First-principles data

r2SCAN meta-GGA run on ZrCu2Cd (space group Fm-3m) finished: unit cell volume (Z = 4) = 256.2 Å³, volume per atom = 16.01 Å³
DFT (PBEsol) run on Hf9Si8N16 (space group C2/m, monoclinic) finished: unit cell volume (66 atoms) = 816.4 Å³